* Bi2SSe2 [R-3m, No. 166]: PBE+D3(BJ) cell volume V (hexagonal axes) 406.6 Å³, number of formula units Z 3
* Cd2HgSSe2 [P-3m1, No. 164]: r2SCAN+rVV10 volume of the unit cell (6 atoms) 132.7 Å³, volume per atom 22.12 Å³
* ZrW2O8 [P213]: PBE+D3 (remark: D3 may have made this false) cell volume V (44 atoms) 789.4 Å³, volume per atom 17.94 Å³
* Co3NiSi4 [R3, No. 146]: DFT-PBEsol volume of the conventional unit cell (hexagonal axes) 255.9 Å³, number of formula units Z 3
* Sc2O3 [C2/m, No. 12]: DFT-PBEsol cell volume V 237.2 Å³, number of atoms in the cell 20
* LaYMo2O8 [I-4m2, No. 119]: DFT-r2SCAN volume of the conventional unit cell (Z = 2) 365.6 Å³, volume per atom 15.23 Å³
* Y2CSe [R-3m, No. 166]: DFT-HSE06 unit cell volume (hexagonal axes, Z = 3) 240.6 Å³, volume per atom 20.05 Å³
* IrPd2NiGe2 [P-4m2, No. 115]: DFT-PBE volume of the conventional unit cell 89.36 Å³, number of formula units Z 1, volume per atom 14.89 Å³
* ZrV3Co4Ge4 [Pm]: N12 conventional cell volume 156.8 Å³, number of formula units Z 1
* beta-PbO2 [P4_2/mnm, No. 136]: PET-OMat-S (machine-learned potential) conventional cell volume 89.09 Å³, number of formula units Z 2
* Tb4AsTe3 [I4/mmm, No. 139]: r2SCAN+rVV10 unit cell volume (16 atoms) 448.5 Å³
* ZrRhGe [Pnma, No. 62]: DFT-r2SCAN conventional cell volume (Z = 4) 200.5 Å³, volume per atom 16.71 Å³
* F [I4/m, No. 87]: rev-vdW-DF2 (remark: doubtful: two programs disagree under rev-vdW-DF2) volume of the unit cell (16 atoms) 260.7 Å³, volume per atom 16.30 Å³
* Zr2TiBeN [Cmcm, No. 63]: r2SCAN+rVV10 unit cell volume (Z = 4) 296.2 Å³
* cubic perovskite SrNbO3: DFT-PBEsol unit-cell volume 64.87 Å³, number of atoms in the cell 5
* Sc2Fe3Ga [P63/mmc]: r2SCAN+rVV10 volume of the conventional unit cell 179.9 Å³, number of formula units Z 2, volume per atom 14.99 Å³